Calculated properties

compound; space group; functional; result
MgTiCuZn; F-43m; LDA; "conventional cell volume 228.9 Å³; number of atoms in the cell 16"
CaSiF6; R-3; PBE0; conventional cell volume (hexagonal axes, 24 atoms) 363.4 Å³
ScRhNiZn; F-43m; HSE06; "conventional cell volume (16 atoms) 227.6 Å³; volume per atom 14.22 Å³"
ScTaP2; P63/mmc; r2SCAN; "conventional cell volume 136.3 Å³; number of formula units Z 2"
Sc3In2Ga3; P-6m2; PW91; "conventional cell volume 172.8 Å³; number of atoms in the cell 8"
Al3Bi2SbO6; C2/m; r2SCAN; "conventional cell volume 321.4 Å³; number of formula units Z 2"
AgCd2GaS4; Pmn21; PBEsol; conventional cell volume (16 atoms) 365.5 Å³
BaRh3Zn2; P6/mmm; BEEF-vdW; conventional cell volume (Z = 1) 114.3 Å³